{"formula": "BiAl(BO3)2", "sg": "C2", "xc": "DFT (r2SCAN)", "gap slope with pressure [meV/GPa]": -41.5, "theoretical gap slope with log volume [eV]": 0.50, "theoretical least direct gap slope with log volume [eV]": -1.36, "hydrostatic bulk modulus [GPa]": 12.0}
{"formula": "M-type LuTaO4", "xc": "DFT (r2SCAN)", "gap slope with pressure [meV/GPa]": -4.0, "theoretical gap slope with log volume [eV]": 0.69, "theoretical least direct gap slope with log volume [eV]": 1.46, "hydrostatic bulk modulus [GPa]": 172}
{"formula": "Hf1 O6 Sr2 Zr1", "sg": "Fm-3m, no. 225", "xc": "DFT (r2SCAN)", "gap slope with pressure [meV/GPa]": 14.2, "theoretical gap slope with log volume [eV]": -2.43, "theoretical least direct gap slope with log volume [eV]": -2.43, "hydrostatic bulk modulus [GPa]": 170}
{"formula": "As1 B1 F10 Sr1", "sg": "Pnma, no. 62", "xc": "DFT (r2SCAN)", "gap slope with pressure [meV/GPa]": 20.2, "theoretical gap slope with log volume [eV]": -0.82, "theoretical least direct gap slope with log volume [eV]": -0.82, "hydrostatic bulk modulus [GPa]": 40.8}
{"formula": "Ge1 O5 Sc1 Y1", "sg": "C2/c, no. 15", "xc": "DFT (r2SCAN)", "gap slope with pressure [meV/GPa]": 31.5, "theoretical gap slope with log volume [eV]": -3.64, "theoretical least direct gap slope with log volume [eV]": -3.64, "hydrostatic bulk modulus [GPa]": 116}
{"formula": "C4H8N10O2", "sg": "P-1", "xc": "r2SCAN+rVV10", "gap slope with pressure [meV/GPa]": 2.8, "theoretical gap slope with log volume [eV]": -0.06, "theoretical least direct gap slope with log volume [eV]": -0.06, "hydrostatic bulk modulus [GPa]": 20.8}
{"formula": "Ba2 Br1 Cl1 H2 O2", "sg": "P3m1, no. 156", "xc": "DFT (r2SCAN)", "gap slope with pressure [meV/GPa]": 61.7, "theoretical gap slope with log volume [eV]": -1.94, "theoretical least direct gap slope with log volume [eV]": -3.29, "hydrostatic bulk modulus [GPa]": 31.4}
{"formula": "InGa7N8", "sg": "Cm", "xc": "DFT (r2SCAN)", "gap slope with pressure [meV/GPa]": 31.9, "theoretical gap slope with log volume [eV]": -5.96, "hydrostatic bulk modulus [GPa]": 187}
{"formula": "Ag2CuZnF6", "sg": "P21/c", "xc": "DFT (r2SCAN)", "gap slope with pressure [meV/GPa]": -42.2, "theoretical gap slope with log volume [eV]": 3.36, "theoretical least direct gap slope with log volume [eV]": 2.97, "log moment slope with log volume": 0.10, "hydrostatic bulk modulus [GPa]": 79.6}
{"formula": "O8 Pb1 Rb2 Se2", "sg": "R-3m, no. 166", "xc": "DFT (r2SCAN)", "gap slope with pressure [meV/GPa]": 52.4, "theoretical gap slope with log volume [eV]": -2.22, "hydrostatic bulk modulus [GPa]": 42.4}
{"formula": "Hf1 P2 Se6", "sg": "Fdd2, no. 43", "xc": "r2SCAN+rVV10", "gap slope with pressure [meV/GPa]": -245, "theoretical gap slope with log volume [eV]": 3.09, "theoretical least direct gap slope with log volume [eV]": 0.02, "hydrostatic bulk modulus [GPa]": 12.6}